DFT results

Within HSE06 + spin-orbit coupling, electrons in the conduction band of SrBi2Ta2O9 (No. 139) is found to have a highest power factor normalised by the relaxation time at room temperature of 7.0 ×10¹⁰ W/(m K² s), a highest power factor normalised by the relaxation time at 600 K of 16 ×10¹⁰ W/(m K² s) and a highest power factor normalised by the relaxation time at 900 K of 25 ×10¹⁰ W/(m K² s).